DFT results

[DFT-PBEsol] Ba2 Ca1 Mo1 O6 in C2/m, monoclinic: volume of the unit cell = 291.1 Å³, number of formula units Z = 2
[DFT-r2SCAN] Cu2 Ga1 Pt3 in P2/m, monoclinic: volume of the unit cell = 82.61 Å³, number of atoms in the cell = 6
[MS1] Au3 Mg1 in I4/mmm, tetragonal: volume of the unit cell = 134.0 Å³, number of atoms in the cell = 8, volume per atom = 16.75 Å³
[DFT-r2SCAN] tetragonal SnTiO3: volume of the unit cell (5 atoms) = 66.09 Å³, volume per atom = 13.22 Å³
[r²SCAN+U] CoSnF6 in R-3: volume of the unit cell (hexagonal axes) = 321.4 Å³, number of formula units Z = 3
[MACE-MPA-0 (machine-learned potential)] Mo1 O6 Ti1 V1 in P42nm, tetragonal (remark: doubtful: it relaxed to a cell whose proportions differ from the given one's by over 8%): volume of the unit cell = 199.7 Å³, number of atoms in the cell = 18
[DFT-r2SCAN] Co1 Cu5 Pt1 in R3m, rhombohedral: volume of the unit cell (hexagonal axes) = 255.9 Å³, number of atoms in the cell = 21, volume per atom = 12.18 Å³
[DFT-r2SCAN] P4 Si1 in R-3m, rhombohedral: volume of the unit cell (hexagonal axes) = 224.1 Å³, number of formula units Z = 3